Simulation summary

Q: What does diffusion Monte Carlo on cohesion (with LDA's fixed nodes) give for SrSiAs2 [I-42d]?
A: The DMC atomization energy per atom is 3.74 eV/atom.

Q: What does DFT (LDA) give for In4Se3S [R3m] (-1% biaxial strain in the (0001) plane)?
A: The mean atomic volume is 27.1 Å³ per atom.

Task: estimate the DFT (r2SCAN) result for antiperovskite Mg$_{3}$BiN.
Answer: theoretical bandgap 1.13 eV

Q: What does r2SCAN with HSE06 band edges give for a V$_{Ba}$ center in Ba$_{2}$SrSeO$_{6}$ [#225] (in the growth that favours it most)?
A: The formation energy E$_{f}$ of the defect with charge +1 for a Fermi level at the top of the valence band is 3.23 eV, the formation energy E$_{f}$ of the defect with charge -1 for a Fermi level at the top of the valence band is 4.91 eV and the formation energy E$_{f}$ of the defect with charge -2 for a Fermi level at the top of the valence band is 6.08 eV.

Q: What does DFT (r2SCAN) give for a (110)-oriented PdAu$_{4}$Ag$_{4}$ surface [#139] (12.2 Å film)?
A: The average nearest-neighbor distance is 2.848 Å, the extent of the slab's atomic coordinates along the surface normal is 10.22 Å and the smallest interatomic separation is 2.827 Å.

Task: estimate the DFT (r2SCAN) result for Zr$_{6}$ZnAs$_{2}$ [#189].
Answer: optical absorption per unit volume of a small spherical particle in water between 400 and 700 nm 15 μm²/μm³ and optical absorption per unit volume of a small spherical particle in water between 700 and 1350 nm 3.8 μm²/μm³

Task: estimate the DFT-PBEsol result for Be$_{2}$PN$_{3}$ [#36] (at 5 GPa).
Answer: theoretical lowest direct bandgap 4.881 eV

Task: estimate the r2SCAN+rVV10 result for recoil-free γ-ray resonance absorption by antimony-121 in Pb$_{3}$SbCl$_{3}$ [#11].
Answer: Sb isomer shift δ (vs. InSb) 0.36 mm/s, eQV_zz(Sb) 1.63 mm/s, EFG V$_{zz}$ (Sb) -3.71 ×10²¹ V/m² and EFG asymmetry parameter η at the Sb site 0.76